DFT results

Q: What does PBEsol give for Pt₂CoSi₆ (space group P-3m1, no. 164)?
A: The unit cell volume (9 atoms) is 132.4 Å³ and the volume per atom is 14.72 Å³.

Q: What does rVV10 give for InGa2Te2Se (space group Cm)?
A: The unit cell volume is 757.5 Å³ and the number of atoms in the cell is 24.

Q: What does r2SCAN give for InPt₂Dy (space group P6₃/mmc, no. 194)?
A: The unit cell volume is 160.5 Å³, the number of atoms in the cell is 8 and the volume per atom is 20.06 Å³.

Q: What does r²SCAN+U give for MoInMgO₄ (space group Imma, no. 74)?
A: The unit cell volume (28 atoms) is 342.4 Å³.

Q: What does r²SCAN+U give for CoCaSi₂O₆ pyroxene?
A: The unit cell volume is 445.2 Å³ and the number of formula units Z is 4.

Task: estimate the r2SCAN result for Zn₂PdHf (space group F-43m, no. 216).
Answer: unit cell volume 252.6 Å³ and number of formula units Z 4

Task: estimate the SevenNet-0 (machine-learned potential) result for Cd₈Se₃Te₅ (space group P3m1, no. 156).
Answer: unit cell volume 543.7 Å³ and number of formula units Z 1

Task: estimate the PBEsol result for Pt₃IrZr₂Si₄ (space group P-4m2, no. 115).
Answer: unit cell volume 157.9 Å³ and number of atoms in the cell 10

Task: estimate the HSE06 result for TlNaO₂ (space group I4₁/amd, no. 141).
Answer: unit cell volume 215.7 Å³, number of atoms in the cell 16 and volume per atom 13.48 Å³

Q: What does r2SCAN give for ZrInMgN₃ (space group P2₁, no. 4)?
A: The unit cell volume (Z = 4) is 349.9 Å³.

Task: estimate the r2SCAN result for MgNi2Pt9 (space group P4/mmm).
Answer: unit cell volume (Z = 1) 174.6 Å³

Q: What does PBE give for GaBSbP (space group I212121)?
A: The unit cell volume is 309.4 Å³ and the number of formula units Z is 4.

Q: What does PBEsol give for Al₂In₂AsP₃ (space group P3m1, no. 156)?
A: The unit cell volume (8 atoms) is 187.2 Å³.

Q: What does CHGNet 0.3.0 (machine-learned potential) give for digadolinium carbide (space group R-3m, no. 166)?
A: The unit cell volume (hexagonal axes, 9 atoms) is 220.3 Å³ and the volume per atom is 24.48 Å³.

Q: What does r2SCAN give for Cu2Al (space group P4/nmm)?
A: The unit cell volume (Z = 2) is 79.65 Å³ and the volume per atom is 13.28 Å³.

Task: estimate the HSE06 result for SnZn₂CdSr (space group Imm2, no. 44).
Answer: unit cell volume 240.1 Å³ and number of atoms in the cell 10